Na2CoAlO4 in Pc, (101) surface
functional: r2SCAN
surface energy σ: 1.0 J m-2

Sr$_{2}$Al$_{2}$Si$_{3}$ in C2/m, no. 12, (1 0 0) surface plane
functional: r2SCAN
surface energy σ: 0.7 J m-2

cinnabar-type HgSe, (10$\bar{1}$0) surface plane
functional: r2SCAN+rVV10
surface energy σ: 0.3 J m-2

CaCu2O4 in I41/amd, (105) surface
functional: r2SCAN+U+rVV10
remark: perhaps lowered by a distortion
surface energy σ: 0.9 J m-2

LiMgAlH$_{6}$ in P321, no. 150, (01$\bar{1}$1) surface plane
functional: r2SCAN
surface energy σ: 0.7 J m-2

Hf2TcCo in Fm-3m, (331) surface
functional: r2SCAN
surface energy σ: 2.6 J m-2

ZrCo$_{3}$B$_{2}$ in R$\bar{3}$m, no. 166, (10$\bar{1}$1) surface plane, half a layer of Co termination above 2 B
functional: r2SCAN
surface energy σ: 2.9 J m-2

CuNi$_{3}$O$_{4}$ in C2/m, no. 12, (1 1 2) surface plane
functional: r2SCAN+U
surface energy σ: 1.2 J m-2

Ca2SiO4 in P21/c, (010) surface, ending in Ca over O, O, Ca and O
functional: r2SCAN
surface energy σ: 1.2 J m-2

Sc$_{4}$Ag$_{2}$ZnGa in R$\bar{3}$m, no. 166, (11$\bar{2}$0) surface plane, 7.1 Å thick layer
functional: PBEsol
surface energy σ: 1.4 J m-2

CsCuUSe3 in Cmcm, (001) surface, ending in half a plane of CsCuSe over Se
functional: r2SCAN+rVV10
surface energy σ: 0.6 J m-2

Ca$_{4}$Sb$_{2}$Te in I$\bar{4}$2d, no. 122, (1 0 0) surface plane
functional: r2SCAN+rVV10
remark: may be polar
surface energy σ: 0.9 J m-2

Fe2PtPdNi2 in P4/mmm, (110) surface, 11.1 Å film
functional: PBEsol
surface energy σ: 2.2 J m-2

MgHg$_{4}$O$_{5}$ in P3m1, no. 156, (10$\bar{1}$1) surface plane
functional: r2SCAN+rVV10
remark: perhaps lowered by a distortion
surface energy σ: 0.8 J m-2

L21 TiMnCo$_{2}$, (1 0 0) surface plane
functional: r2SCAN
surface energy σ: 2.7 J m-2

Pt$_{5}$SiSb in P4/mmm, no. 123, (1 1 3) surface plane
functional: r2SCAN
surface energy σ: 1.3 J m-2

KNa$_{2}$YBr$_{6}$ in R3, no. 146, (02$\bar{2}$1) surface plane
functional: r2SCAN+rVV10
remark: perhaps lowered by a distortion
surface energy σ: 0.3 J m-2

Au$_{2}$CuSn$_{4}$ in C2/m, no. 12, (0 0 1) surface plane, 5.9 Å thick layer
functional: r2SCAN
surface energy σ: 0.5 J m-2

Ba$_{2}$BiRuO$_{6}$ in P6$_{3}$/mmc, no. 194, (0001) surface plane
functional: r2SCAN
remark: perhaps lowered by a distortion
surface energy σ: 0.6 J m-2

W3Mo in Fm-3m, (100) surface, ending in half a plane of WMo over 2 W
functional: r2SCAN
surface energy σ: 4.0 J m-2

Y$_{6}$Ge$_{2}$Te$_{3}$S in C2/m, no. 12, (0 0 1) surface plane, half a layer of S termination above Y
functional: r2SCAN+rVV10
surface energy σ: 1.1 J m-2

Hf$_{2}$NbMn$_{8}$Al in P3m1, no. 156, (10$\bar{1}$2) surface plane
functional: r2SCAN
surface energy σ: 2.2 J m-2